Simulation summary

Calculations on the (110) face of (C2H6)(CH4)(HCl)2(PClF2) [P1] with r2SCAN+rVV10 (remark: perhaps lowered by a distortion) yield a surface energy of 0.08 J/m². With r²SCAN, we obtain for the Pt4Co5Mn (310) surface [C2/m] a surface energy of 1.82 J/m². Calculations on the (01-18) surface of CdSn2As2 [R-3m] with RPBE yield a surface energy of 0.24 J/m². Calculations on the Zr7Ca2O16 (2-1-13) surface [R-3] with r²SCAN yield a surface energy of 0.96 J/m². Calculations on the (11-21) surface of Mn7Pt2I14 [P-3] with r2SCAN+U+rVV10 (remark: perhaps lowered by a distortion) yield a surface energy of 0.24 J/m². With r²SCAN, we obtain for the Pd2ScLaGe2 (10-12) surface [P-3m1] a surface energy of 1.19 J/m². Calculations on the (110) surface of BaZn2O3 [Cmc21] with PBEsol yield a surface energy of 0.68 J/m². Calculations on the ordered Ga0.5Al0.5Sb (101) surface [I-42d] (terminated by a half-occupied layer of Sb, with Ga, Sb and Al beneath) with r2SCAN+rVV10 yield a surface energy of 0.85 J/m². With r²SCAN, we obtain for the InYSe3 (010) surface [P2_1/m] (t_film = 14.5 Å) (remark: doubtful: the cells may differ in a second way, such as a distortion that only some of them made, so their differences needn't come from the stated change) a surface energy of 0.51 J/m². With r²SCAN, we obtain for the Sn2NiRuTa2 (110) surface [I-42d] (t_film = 4.3 Å) a surface energy of 1.95 J/m². Calculations on the (100) surface of TaNb2Ge2 [P4/mbm] (3.4 Å film) with PET-MAD-S 1.6 (machine-learned potential) yield a surface energy of 2.39 J/m². With HSE06, we obtain for the MoV2Si (110) surface [Ama2] (t_film = 7.7 Å) (remark: doubtful: it includes the strain energy of another functional's geometry) a surface energy of 2.96 J/m². With PBEsol, we obtain for the (11-20) surface of HfTi2C2 [R-3m] (6.3 Å film) a surface energy of 3.05 J/m². Calculations on the SnMnF4 (001) surface [P-1] (Sn-terminated, with 2 F beneath) with r2SCAN+U yield a surface energy of 0.16 J/m². Calculations on the Li2B2O8H4 (100) surface [P2_1/c] with r2SCAN+rVV10 yield a surface energy of 0.31 J/m². Calculations on the MnCu6La4S10 (1-13) surface [P-1] (terminated by 2 S, with La beneath) with r²SCAN yield a surface energy of 0.72 J/m².